[r2SCAN] orthorhombic SrThO3 (Pnma): net magnetic moment μ = 0.0 μ_B/atom
[r2SCAN+rVV10] InBr3 (P21/c): net magnetic moment μ = 0.0 μ_B/atom
[r2SCAN+rVV10] trigonal Tl2GeF6 (P-3m1): net magnetic moment μ = 0.0 μ_B/atom
[r2SCAN] orthorhombic Th3Co2Ge7 (Cmmm): net magnetic moment μ = 0.0 μ_B/atom
[r2SCAN] Heusler HoPd2Pb (remark: 4f moments left out): net magnetic moment μ = 0.0 μ_B/atom
[r2SCAN] monoclinic Cs2SiSe4 (C2/m): net magnetic moment μ = 0.0 μ_B/atom
[LDA] cubic ScNbCo4 (F-43m): net magnetic moment μ = 0.0 μ_B/atom
[r2SCAN] BaCu2Ga (P63/mmc): net magnetic moment μ = 0.0 μ_B/atom
[r2SCAN] triclinic MgBe2F6 (P1): net magnetic moment μ = 0.0 μ_B/atom
[r2SCAN] hexagonal RbBr2F (P-6m2): net magnetic moment μ = 0.0 μ_B/atom
[PBE] YCo3 (R-3m): net magnetic moment μ = 0.9 μ_B/atom [experiment: saturation moment per atom 0.38 μB (crystalline, average Co moment)]
[r2SCAN] trigonal CsRb2BiV2O8 (P-3m1): net magnetic moment μ = 0.0 μ_B/atom
[r2SCAN+U] brannerite-type ZnV2O6 (C2/m): net magnetic moment μ = 0.0 μ_B/atom
[r2SCAN] orthorhombic YNiGe2 (Cmcm): net magnetic moment μ = 0.0 μ_B/atom
[HSE06] monoclinic Li2PbO3 (C2/c): net magnetic moment μ = 0.0 μ_B/atom
[r2SCAN+rVV10] tetragonal NdPt2Ge2 (I4/mmm) (remark: 4f moments left out): net magnetic moment μ = 0.0 μ_B/atom
[r2SCAN+D4] monoclinic Ge(NH3)Br2 (P21/m): net magnetic moment μ = 0.0 μ_B/atom
[r2SCAN] orthorhombic LiSiON (Iba2): net magnetic moment μ = 0.0 μ_B/atom
[r2SCAN+rVV10] trigonal RbGd3O4F2 (P-3) (remark: the magnetic order is undecided): net magnetic moment μ = 0.7 μ_B/atom
[PBE] cubic Sc2RuAl (Fm-3m): net magnetic moment μ = 0.0 μ_B/atom
[r2SCAN] LaRhN (P42/mmc): net magnetic moment μ = 0.0 μ_B/atom
[r2SCAN] tetragonal Sc3PtN (P4/mmm): net magnetic moment μ = 0.0 μ_B/atom
[r2SCAN+rVV10] CsAl2F7 (Cmcm): net magnetic moment μ = 0.0 μ_B/atom
[PBE] orthorhombic ZrOSe (Pnma): net magnetic moment μ = 0.0 μ_B/atom
[r2SCAN] monoclinic LiScF4 (P2/c): net magnetic moment μ = 0.0 μ_B/atom
[r2SCAN] orthorhombic NaAuIn2 (Cmcm): net magnetic moment μ = 0.0 μ_B/atom
[r2SCAN] triclinic BaS2O7 (P-1): net magnetic moment μ = 0.0 μ_B/atom
[r2SCAN] TlCuZnS2 (I-4m2): net magnetic moment μ = 0.0 μ_B/atom
[HSE06] tetragonal perovskite SrSnO3: net magnetic moment μ = 0.0 μ_B/atom
[r2SCAN+rVV10] half-Heusler ScNiSb: net magnetic moment μ = 0.0 μ_B/atom
[r2SCAN+U] cubic TlBa2UO6 (Fm-3m): net magnetic moment μ = 0.0 μ_B/atom
[r2SCAN] hexagonal Zr2Cu3Be (P63/mmc) (remark: the magnetic order is undecided): net magnetic moment μ = 0.2 μ_B/atom